| Formula | Symmetry | Method | Result |
|---|---|---|---|
| Ta3V3C | Fd-3m | DFT-r2SCAN | density of states at the Fermi energy including spin-orbit interaction 0.81 per eV per atom; atomisation energy per atom including spin-orbit effects 6.64 eV per atom |
| Ca3RhIn3Sn2 | P-62m | DFT-r2SCAN | density of states at the Fermi energy including spin-orbit interaction 0.63 per eV per atom |
| rhombohedral Ba2IrGa2 | R-3m, rhombohedral | r²SCAN+rVV10 | density of states at the Fermi energy including spin-orbit interaction 0.70 per eV per atom |
| LaSnSe | I4/mmm | r²SCAN+rVV10 | density of states at the Fermi energy including spin-orbit interaction 0.47 per eV per atom |
| ScPd5Sn | P4/mmm | DFT-r2SCAN | density of states at the Fermi energy including spin-orbit interaction 0.22 per eV per atom |
| hexagonal V4SnGeC2 | P-6m2, hexagonal | DFT-r2SCAN | density of states at the Fermi energy including spin-orbit interaction 0.59 per eV per atom |
| orthorhombic La11Ag9Au4 | Cmmm, orthorhombic | DFT-r2SCAN | density of states at the Fermi energy including spin-orbit interaction 0.77 per eV per atom |
| orthorhombic YTa2N4 | Cmcm, orthorhombic | DFT-r2SCAN | density of states at the Fermi energy including spin-orbit interaction 0.16 per eV per atom; atomisation energy per atom including spin-orbit effects 7.03 eV per atom |
| tetragonal Pt9Al2Sn | P4/mmm, tetragonal | DFT-r2SCAN | density of states at the Fermi energy including spin-orbit interaction 0.41 per eV per atom |
| monoclinic Co2Ir | C2/m, monoclinic | DFT-r2SCAN | density of states at the Fermi energy including spin-orbit interaction 0.71 per eV per atom; atomisation energy per atom including spin-orbit effects 5.20 eV per atom |
| rhombohedral Zr3Co8Ir | R3m, rhombohedral | DFT-r2SCAN | density of states at the Fermi energy including spin-orbit interaction 0.76 per eV per atom; atomisation energy per atom including spin-orbit effects 5.26 eV per atom |
| orthorhombic VIr2Al8 | Immm, orthorhombic | DFT-r2SCAN | density of states at the Fermi energy including spin-orbit interaction 0.14 per eV per atom; atomisation energy per atom including spin-orbit effects 4.82 eV per atom |
| tetragonal Sc3Ru2Pt | P4/mmm, tetragonal | DFT-r2SCAN | density of states at the Fermi energy including spin-orbit interaction 0.40 per eV per atom; atomisation energy per atom including spin-orbit effects 5.78 eV per atom |
| cubic AgV4Te8 | F-43m, cubic | r²SCAN+rVV10 | density of states at the Fermi energy including spin-orbit interaction 0.26 per eV per atom |
| hexagonal La3Al4Sn2 | P-62m, hexagonal | DFT-r2SCAN | density of states at the Fermi energy including spin-orbit interaction 0.27 per eV per atom |
| Ba3In6Sn5 | Pmmn | DFT-r2SCAN | density of states at the Fermi energy including spin-orbit interaction 0.32 per eV per atom |
| tetragonal NiIr2Pt | I-4m2, tetragonal | DFT-r2SCAN | density of states at the Fermi energy including spin-orbit interaction 0.86 per eV per atom; atomisation energy per atom including spin-orbit effects 5.62 eV per atom |
| LiThBr4 | P2/m | r²SCAN+rVV10 | density of states at the Fermi energy including spin-orbit interaction 0.12 per eV per atom |
| tetragonal FeAu4 | I4/m, tetragonal | DFT-r2SCAN | density of states at the Fermi energy including spin-orbit interaction 0.44 per eV per atom |
| orthorhombic NaCoPu2O8 | Cmmm, orthorhombic | DFT-r2SCAN | density of states at the Fermi energy including spin-orbit interaction 0.05 per eV per atom |
| tetragonal Rb4NpSe5 | I4, tetragonal | r²SCAN+rVV10 | density of states at the Fermi energy including spin-orbit interaction 0.58 per eV per atom |
| Ti5IrZn4 | P4/mmm | DFT-r2SCAN | density of states at the Fermi energy including spin-orbit interaction 0.58 per eV per atom; atomisation energy per atom including spin-orbit effects 3.92 eV per atom |
| monoclinic Rb2Cd2PuTe4 | C2/m, monoclinic | r²SCAN+rVV10 | density of states at the Fermi energy including spin-orbit interaction 0.27 per eV per atom |
| ScTaRu | Cmcm | DFT-r2SCAN | density of states at the Fermi energy including spin-orbit interaction 0.82 per eV per atom; atomisation energy per atom including spin-orbit effects 6.30 eV per atom |